First-principles data

Within HSE06, as a correction to r2SCAN+rVV10, the (0001) surface plane of hexagonal HoBr2F (P63/mmc, #194) (remark: 4f levels left out) is found to have a surface ionization energy (HSE06) of 7.98 eV and a HSE06 electron affinity of the most stable surface of 3.03 eV.

Within HSE06, as a correction to r2SCAN+rVV10, the (111) surface plane of cubic cesium aluminate (Fd-3m, #227) (atoms: as cut) is found to have a surface ionization energy (HSE06) of 6.30 eV and a surface electron affinity (EA) from the HSE06 hybrid functional of 0.08 eV.

The (001) surface of Cs4Na3CaBiTe3 (C2/m) was studied in HSE06, as a correction to r2SCAN+rVV10, where its surface ionization energy (HSE06) equals 2.31 eV and its HSE06 electron affinity of the most stable surface equals 0.32 eV.

Within HSE06, as a correction to r2SCAN+rVV10, the (11-1) surface plane of monoclinic HfCs2I4Br2 (C2/m, #12) (remark: about 0.4 eV more on a face of like energy) is found to have a surface ionization energy (HSE06) of 6.10 eV and a surface electron affinity (EA) from the HSE06 hybrid functional of 3.01 eV.